Calculated properties

[r²SCAN] CuGeAsSe in R3m, #160: Cu–As nearest-neighbor distance = 2.36 angstrom, Ge–Se nearest-neighbor distance = 2.37 angstrom
[r²SCAN] copper gold gallium selenide Cu2AuGaSe4 in I-42m, #121: Cu–Se nearest-neighbor distance = 2.38 angstrom, Ga–Se nearest-neighbor distance = 2.42 angstrom, Au–Se nearest-neighbor distance = 2.55 angstrom
[r²SCAN+U] barium copper plutonium oxide Ba2CuPuO6 in I4/m, #87: Cu–O nearest-neighbor distance = 1.96 angstrom, Pu–O nearest-neighbor distance = 1.97 angstrom, Ba–O nearest-neighbor distance = 2.89 angstrom
[r²SCAN] NiAsP in Pmn2_1, #31: Ni–P nearest-neighbor distance = 2.24 angstrom, As–P nearest-neighbor distance = 2.33 angstrom
[r²SCAN] manganese nickel germanide Mn2NiGe2 in Pmc2_1, #26: Mn–Ge nearest-neighbor distance = 2.43 angstrom, Ni–Ge nearest-neighbor distance = 2.51 angstrom
[r²SCAN+U+rVV10] TlSn2VBr8 in P-1: V–Br nearest-neighbor distance = 2.51 angstrom, Sn–Br nearest-neighbor distance = 2.76 angstrom, Tl–Br nearest-neighbor distance = 3.27 angstrom
[r²SCAN+U] CoMgGe2O6 in P-1, #2: Ge–O nearest-neighbor distance = 1.71 angstrom, Mg–O nearest-neighbor distance = 2.02 angstrom, Co–O nearest-neighbor distance = 2.05 angstrom
[r²SCAN+rVV10] GdTeBr in Pmmn, #59: Gd–Br nearest-neighbor distance = 2.84 angstrom, Gd–Te nearest-neighbor distance = 3.07 angstrom